MACE-MPA-0+D3(BJ) (machine-learned potential) gives ZrSiN₂O in Cc a conventional cell volume (Z = 4) of 306.9 Å³ and a volume per atom of 15.35 Å³.
MACE-MPA-0 (machine-learned potential) gives ScIn2GaAl3N7 in Cm a conventional cell volume of 354.3 Å³ and a number of atoms in the cell of 28.
r2SCAN+D3(BJ) predicts that MoCl₆ in P3̄1m has a conventional cell volume of 172.0 Å³ and a number of formula units Z of 1.
r2SCAN meta-GGA gives TiNi2 in I4/mmm a conventional cell volume of 73.02 Å³ and a number of atoms in the cell of 6.
r2SCAN+rVV10 gives Zn₃NiTe₅ in P3 a conventional cell volume (72 atoms) of 1917 Å³.
r2SCAN meta-GGA predicts that CsAgF₄ (cesium tetrafluoroargentate(III)) in I4/mcm has a conventional cell volume (24 atoms) of 496.1 Å³.
DFT (PBEsol) gives MgI2 in I-42d a conventional cell volume of 488.8 Å³, a number of formula units Z of 4 and a volume per atom of 40.74 Å³.
BLYP predicts that rock-salt TiC in Fm-3m has a conventional cell volume of 84.00 Å³, a number of formula units Z of 4 and a volume per atom of 10.50 Å³.
r2SCAN meta-GGA predicts that Tl₂CdZnF₆ in Fm3̄m has a conventional cell volume of 616.7 Å³ and a number of formula units Z of 4.
r2SCAN meta-GGA gives Y₂Ni₂Pt₅Ga in P4/mbm a conventional cell volume of 326.2 Å³ and a number of atoms in the cell of 20.
GAM gives Mn₂Hf₃S₈ in C2/m a conventional cell volume (26 atoms) of 580.9 Å³.
r2SCAN meta-GGA gives WPt₃ in Pmmn a conventional cell volume (8 atoms) of 121.8 Å³ and a volume per atom of 15.22 Å³.
DFT (PBEsol) gives MgCoO₂ in Pmmm a conventional cell volume (Z = 1) of 36.43 Å³.
r2SCAN meta-GGA gives Zr3TiN in C2/m a conventional cell volume (Z = 4) of 369.2 Å³.
DFT (PBEsol) predicts that HfFeAs in P6̄2m (remark: not the ground state) has a conventional cell volume (Z = 3) of 131.7 Å³.
HSE06 hybrid DFT predicts that Zr3CuP in Cmcm has a conventional cell volume of 391.6 Å³, a number of atoms in the cell of 20 and a volume per atom of 19.58 Å³.